Simulation summary

Calculations on BaGd2Te4 [Pnma] with r²SCAN+rVV10 yield a highest phonon frequency ω_max of 169 cm-1, an ω_LO,max at Γ of 167 cm-1, an arithmetic mean of the phonon frequencies of 93 cm-1, a Debye temperature θ_D from the average phonon frequency of 178 K, a widest gap in the phonon density of states of 0 cm-1 and a zero-point energy of 17.3 meV per atom.

Calculations on Ho2Pt2O7 [Fd-3m] with DFT (r2SCAN) yield a density ρ of 10.59 g/cm^3 and a ΔE vs. competing phases of -148 meV per atom.

Calculations on Ni2LiTeO6 [#146] with hybrid DFT (HSE06) yield a max abs(m) in Ni atomic spheres of 1.70 Bohr magnetons.

With DFT (r2SCAN), we obtain for Sn3PdNi2La3 [#189] a 4d-projected electron count per Pd site in the occupied bands of 9.2, a barycentre of the filled part of the Pd 4d band referenced to the Fermi energy of -3.71 eV, a 5s-projected electron count per Sn site in the occupied bands of 1.3, a barycentre of the filled part of the Sn 5s band referenced to the Fermi energy of -7.71 eV, a 5p-projected electron count per Sn site in the occupied bands of 2.7 and a barycentre of the filled part of the Sn 5p band referenced to the Fermi energy of -2.68 eV.

Calculations on Ta4Mo3Rh [Pmmm] with DFT (r2SCAN) yield a heat of formation of -0.3 eV atom⁻¹.

Calculations on VTl3K3Br8 [#166] with r²SCAN+U+rVV10 yield a net magnetic moment μ of 0.2 μB/atom.

Calculations on Zn3AuZr2 [#69] with DFT (r2SCAN) yield an average Bader charge of Zr of 1.43 e, an average Bader charge of Au of -1.52 e and an average Bader charge of Zn of -0.45 e.

Calculations on Cd2BiAg3O6 [#12] with DFT (r2SCAN) yield a ⟨V_Bader⟩(Ag) of 22.4 Å³, a ⟨V_Bader⟩(Bi) of 12.8 Å³, a ⟨V_Bader⟩(Cd) of 14.5 Å³ and a ⟨V_Bader⟩(O) of 13.2 Å³.

With DFT (r2SCAN), we obtain for Bi2B8O15 (bismuth octaborate) [#2] a hole–LO-phonon Fröhlich coupling α_h of 5.92 and an effective LO phonon energy ħω_LO of 61 meV.

Calculations on In2HgNa2Br6 [#12] with hybrid DFT (HSE06) yield a calculated band-gap energy of 2.7 eV.

Calculations on ordered MgSe0.5S0.5 [#156] with DFT (r2SCAN) yield a specific heat capacity at 300 K of 0.565 kJ/(kg K).

Calculations on ReSrF6 [#148] with DFT (r2SCAN) yield an atomic volume of 17 A^3/atom.

Calculations on Au2CoF8 [#14] with r²SCAN+U yield a net magnetic moment μ of 0.0 μB/atom.

Calculations on CuRh2Ti3 [#123] with DFT (r2SCAN) yield an energy width ΔE of the hyperbolic window of 0.00 eV and an absorptive part ε_2 of the interband dielectric function averaged from 800 to 2500 nm of 46.

With DFT (r2SCAN), we obtain for FeV2Se4 [Cm] an electron mass 10° off the ab-plane normal of 1.2 m_0, an electron effective mass along b of 1.8 m_0 and an electron effective mass at 10° from the a axis of 5.1 m_0.

Calculations on Co2La5Ge [#140] with DFT (r2SCAN) yield a shear modulus μ of 11.7 GPa, a Young's modulus of 32.5 GPa, a Poisson's ratio (μ) of 0.38, a density ρ of 6.93 g/cm^3, a bulk modulus B of 46.0 GPa and an A_U of 0.71.

Calculations on the point defect Fe_Pd (site 2 of 3) in tetragonal palladium(II) sulfide (1 of 16 replaced) with DFT-PBEsol (remark: doubtful) yield a net μ_spin per cell of 2.074 Bohr magnetons.

Calculations on the point defect P_Se in BaAsSe3 [#14] (Wyckoff position 4e at (0.36, 0.5, 0.27)) with r²SCAN+rVV10 with HSE06 band edges yield a trap level E_t − E_v (0/−) of 1.24 eV and a trap depth E_c − E_t (0/−) of 1.18 eV.

Calculations on PdBiSbO6 [#163] with DFT (r2SCAN) yield a K/μ of 2.29, a speed of sound (longitudinal) of 5.66 km/s, a transverse sound velocity of 2.97 km/s, a mean sound speed of 3.33 km/s, a Debye temperature of 419 K and a κ_ph,min of 1.2 W m-1 K-1.

With DFT (r2SCAN), we obtain for SrScZn2Ga2 [P-3m1] an electronic DOS at the Fermi energy of 0.38 per eV per atom.

Calculations on a layered LiNbO2(0001)/tetragonal GeO2(101) junction with r²SCAN+rVV10 yield a d_min (film–substrate) of 1.94 angstrom.

With r²SCAN+U, we obtain for RbNa2Fe3P4O14Cl [#15] a DOS effective mass m_d* of the conduction band of 13 m_0, an effective DOS N_c (T = 300 K) of 1.2e+21 per cm³, a gap to the next-higher conduction band in the same spin channel of 0.00 eV, a hole density-of-states effective mass of 23 m_0, a valence-band effective DOS at 300 K of 2.8e+21 per cm³ and an energy offset ΔE to the next same-spin valence band of 0.00 eV.

Calculations on BaZr(BO3)2 (barium zirconium borate) [#148] with DFT (r2SCAN) yield an electron polaron coupling constant α of 5.03, an E_b (electron polaron) of 293 meV, a polaron mass for electrons of 6.6 m_0, a hole–LO-phonon Fröhlich coupling α_h of 7.40 and an effective LO phonon energy ħω_LO of 56 meV.

With r²SCAN+U, we obtain for MnTlF4 [#15] (temp. 300 K) a third-order force as a percentage of the second-order force for classical thermal displacements of 20, a percent 4-phonon contribution to τ⁻¹ of heat-carrying phonons of 28 and a tunnelling contribution as a percentage of thermal conductivity of 36.